Simulation summary

MACE-MPA-0 (machine-learned potential) run on CaSnO₂ in Pmma, No. 51 finished: volume of the conventional unit cell (8 atoms) = 135.5 Å³
r2SCAN+rVV10 run on CsAu in P6₃/mmc, No. 194 finished: volume of the conventional unit cell = 154.9 Å³, number of formula units Z = 2, volume per atom = 38.72 Å³
DFT (r2SCAN) run on Ni7Ga8 in Pm-3m finished: volume of the conventional unit cell (15 atoms) = 187.2 Å³
DFT (r2SCAN) run on BaY₄O₆ in Cmcm, No. 63 finished: volume of the conventional unit cell = 664.0 Å³, number of atoms in the cell = 44, volume per atom = 15.09 Å³
PET-MAD-S 1.6 (machine-learned potential) run on BaSrAg₂Te₂F₂ in P4mm, No. 99 finished: volume of the conventional unit cell (8 atoms) = 191.5 Å³, volume per atom = 23.94 Å³
DFT (PBEsol) run on Cd₂NF in R3̄m, No. 166 finished: volume of the conventional unit cell (hexagonal axes, 12 atoms) = 169.4 Å³, volume per atom = 14.12 Å³
DFT (r2SCAN) run on FeCo₂B₄ in Immm, No. 71 finished: volume of the conventional unit cell (14 atoms) = 106.3 Å³
r2SCAN+rVV10 run on ordered RuTe₁.₅Se₀.₅ in Pm, No. 6 finished: volume of the conventional unit cell (6 atoms) = 138.5 Å³, volume per atom = 23.09 Å³
r2SCAN+U run on Na₂Ni₇O₁₄ in P1̄, No. 2 finished: volume of the conventional unit cell (23 atoms) = 267.3 Å³, volume per atom = 11.62 Å³
MACE-MPA-0+D3(BJ) (machine-learned potential) run on In₂Ga₂Te₃S in R3m, No. 160 finished: volume of the conventional unit cell (hexagonal axes) = 705.7 Å³, number of formula units Z = 3, volume per atom = 29.41 Å³
AM05 run on SrCaAu2Zn in Imm2 finished: volume of the conventional unit cell = 240.9 Å³, number of atoms in the cell = 10
HSE06+D3(BJ) run on rhombohedral BiI₃ finished: volume of the conventional unit cell (hexagonal axes) = 964.8 Å³, number of atoms in the cell = 24